{"compound": "hexagonal Mg3Ni2PtIn3 intermetallic", "space_group": "No. 189", "method": "r2SCAN", "unscreened plasma frequency [eV]": 4.57, "RMS Fermi velocity [×10⁵ m/s]": 6.25, "ρλ [×10⁻¹⁶ Ω m²]": 16.2, "ħω_p,min [eV]": 4.02, "maximum plasma energy ħω_p [eV]": 4.83, "ρ0λ along the best axis [×10⁻¹⁶ Ω m²]": 15.7}
{"compound": "rhombohedral RbCdN3O6", "space_group": "No. 146", "method": "r2SCAN", "root mean square atomic displacement (Rb, ∥ c, 298 K) [Å]": 0.149, "Rb RMS displacement ⊥ c at 298 K [Å]": 0.160, "root mean square atomic displacement (Cd, ∥ c, 298 K) [Å]": 0.110, "Cd RMS displacement ⊥ c at 298 K [Å]": 0.115, "root mean square atomic displacement (N, ∥ c, 298 K) [Å]": 0.132, "N RMS displacement ⊥ c at 298 K [Å]": 0.132}
{"compound": "tetragonal Rb2TeCl4I2", "space_group": "No. 87", "method": "PBEsol", "elastic constant C13 [GPa]": 6.91, "elastic constant C33 [GPa]": 14.80, "elastic constant C44 [GPa]": 4.93, "Poisson's ratio from the Hill-averaged bulk and shear moduli": 0.291, "longitudinal wave velocity of the polycrystalline aggregate [km s⁻¹]": 1.984, "isotropic aggregate VS [km s⁻¹]": 1.078}
{"compound": "orthorhombic C16H16CaO5S", "space_group": "No. 36", "method": "r2SCAN+rVV10", "effective mass of electrons [m_0]": 14.00}
{"compound": "Sr6In2N", "space_group": "Fm-3m", "method": "r2SCAN", "shear elastic modulus [GPa]": 16.7, "modulus of elasticity in tension [GPa]": 41.3, "Poisson's ratio": 0.24, "density [g/cm^3]": 4.12, "bulk modulus under hydrostatic loading [GPa]": 26.3, "elastic anisotropy (universal index)": 1.1}
{"compound": "tetragonal SrLa2Ta2N6 (strontium lanthanum tantalum nitride)", "space_group": "No. 139", "system": "temperature: 600 K", "method": "r2SCAN", "median free path of the heat carriers [nm]": 4.7, "median speed of heat-carrying phonons [km s⁻¹]": 2.8, "median lifetime of heat-carrying phonons [ps]": 2.5}
{"compound": "orthorhombic CsN2H5", "space_group": "No. 62", "system": "N vacancy defect, 4c position, (x, y, z) = (0.49, 0.25, 0.74)", "method": "HSE06", "remark": "further charges may be stable", "trap level Et − Ev (+1/0) [eV]": 3.81, "trap depth Ec − Et (+1/0) [eV]": 0.12}
{"compound": "FeP3", "space_group": "P-1", "method": "HSE06", "calculated min. direct gap [eV]": 1.99, "calculated band-gap energy (incl. SOC) [eV]": 1.85}